Calculated properties

Formula & Symmetry & Functional & Result \\
\hline
KCuTiS3 & P21/m & r²SCAN & hole eff. mass (b direction) 0.48 m₀; effective hole mass mh parallel to [101] 1.3 m₀ \\
Hf2 N2 Se1 & No. 164 & r²SCAN & hole effective mass in the ab plane 0.69 m₀; mh* (∥ c) 0.35 m₀ \\
MnV2O4 & I41/a & r2SCAN+U & hole effective mass in the ab plane 11 m₀; mh* (∥ c) 34 m₀ \\
As1 Ca2 P1 Rb2 & No. 99 & r2SCAN+rVV10 & hole effective mass in the ab plane 4.6 m₀; mh* (∥ c) 1.5 m₀ \\
Au1 Cs4 H3 & No. 47 & r2SCAN+rVV10 & m*h,a 0.85 m₀; mh* (∥ c) 0.98 m₀; hole eff. mass (b direction) 1.1 m₀ \\
schuetteite (Hg3O2(SO4)) & No. 152 & r2SCAN+rVV10 & hole effective mass in the ab plane 1.7 m₀; mh* (∥ c) 6.3 m₀ \\
As2 Ir2 Ti1 Zr1 & No. 6 & r²SCAN & effective mass of holes at 7° to the a-axis 0.60 m₀; hole eff. mass (b direction) 0.66 m₀; m* of holes at 7° from the normal to (001) 0.68 m₀ \\
Cs3 F9 Mg1 Zn2 & No. 164 & r²SCAN & hole effective mass in the ab plane 5.7 m₀; mh* (∥ c) 8.3 m₀ \\
UMoO5 & C2/c & r2SCAN+U & mh* (∥ c) 0.27 m₀; mh* normal to the bc plane 4.3 m₀; hole eff. mass (b direction) 5.5 m₀ \\
Tl2Pa2Se5 & Cmce & r2SCAN+rVV10 & mh* (∥ c) 8.8 m₀; hole eff. mass (b direction) 19 m₀; m*h,a 40 m₀ \\
Br4 K1 Ti1 & No. 2 & r2SCAN+U+rVV10 & mh* (∥ c) 1.2 m₀; valence-band hole effective mass at an angle of 13° to the reciprocal axis a* 5.4 m₀ \\
Cl6 K1 Ti2 & No. 12 & r2SCAN+U+rVV10 & hole eff. mass (b direction) 3.2 m₀; effective mass of holes at 3° to the a-axis 7.0 m₀ \\
Ac2 Ge1 Mo1 O8 & No. 82 & r²SCAN & hole effective mass in the ab plane 7.9 m₀; mh* (∥ c) 7.2 m₀ \\
Ca7CrN6 & Pbcn & r²SCAN & m*h,a 1.5 m₀; mh* (∥ c) 2.2 m₀ \\
Bi1 Np2 Rb3 Te6 & No. 12 & r2SCAN+rVV10 & hole eff. mass (b direction) 6.3 m₀; m*h,a 12 m₀; effective hole mass along the ab-plane normal 34 m₀ \\
C11H9CdN7O4 & No. 2 & r2SCAN+rVV10 & mh* (18° from c) 6.2 m₀; effective mass of holes at 8° to the a-axis 26 m₀; hole mass 18° off the (010) normal 34 m₀ \\